Simulation summary

crystal  space group  functional  remark  result
WZnAl2  No. 119  r²SCAN+rVV10  -  unit cell volume 115.2 Å³; number of atoms in the cell 8
InAl3Te2S2  No. 8  r²SCAN+D3(BJ)  -  unit cell volume 432.2 Å³; number of formula units Z 2
ScYO3  No. 8  MACE-MPA-0 (machine-learned potential)  -  volume of the unit cell 278.9 Å³; number of atoms in the cell 20
Y5Ni2IF  No. 140  r2SCAN  -  volume of the unit cell 841.3 Å³; number of formula units Z 4
LaRhH6  No. 166  revM06  -  volume of the conventional unit cell (hexagonal axes, Z = 3) 226.5 Å³
Na2LaYTeS3  Pm  r2SCAN  -  conventional cell volume 211.1 Å³; number of atoms in the cell 8
carbon ditelluride (CTe2)  No. 205  HSE06+D3  -  cell volume V 476.4 Å³; number of formula units Z 4
Au3AsTe4  Pmn21  r²SCAN+rVV10  -  unit cell volume (Z = 2) 486.1 Å³
In2Ga3As5  Cm  HSE06  -  volume of the unit cell (20 atoms) 499.6 Å³
KLaO2  No. 166  PET-OMAD-S (machine-learned potential)  -  unit cell volume (hexagonal axes) 215.7 Å³; number of atoms in the cell 12
Hg2ZnSTe2  No. 44  SevenNet-0 (machine-learned potential)  -  cell volume V 370.2 Å³; number of atoms in the cell 12
zinc-blende cadmium sulphide  -  PBE  -  volume of the conventional unit cell (8 atoms) 209.2 Å³
ordered CdS0.5Se0.5  No. 186  r2SCAN  -  conventional cell volume 217.2 Å³; number of atoms in the cell 8; volume per atom 27.15 Å³
zinc-blende indium antimonide  -  r²SCAN+rVV10  -  cell volume 278.2 Å³; number of atoms in the cell 8
GdAl2  Fd-3m  r2SCAN  -  cell volume V 491.0 Å³; number of formula units Z 8
TiV3(PO4)6  No. 146  r²SCAN+U  -  unit cell volume (hexagonal axes, Z = 3) 1304 Å³
CdBr3  No. 5  r2SCAN  doubtful: it relaxed to a cell whose proportions differ from the given one's by over 8%  unit cell volume (Z = 4) 569.3 Å³
LiMg2MnN4  No. 31  r²SCANh  -  volume of the conventional unit cell (Z = 2) 185.6 Å³
In4AlAs4Sb  No. 160  PET-MAD-S 1.6 (machine-learned potential)  -  cell volume V (hexagonal axes) 858.4 Å³; number of formula units Z 3
LaPtZnAl2  No. 107  r²SCAN-L  -  conventional cell volume (10 atoms) 198.1 Å³
Pb2CdSe2Te  No. 156  HSE06  -  unit-cell volume 172.9 Å³; number of atoms in the cell 6
KLa2AuTe6  P4/nmm  r2SCAN  -  unit-cell volume (Z = 2) 635.2 Å³
Ba2FeRuO6  No. 225  r²SCAN+U  -  unit-cell volume (40 atoms) 516.8 Å³
GeSi5  No. 187  r2SCAN  -  conventional cell volume 245.9 Å³; number of formula units Z 2; volume per atom 20.49 Å³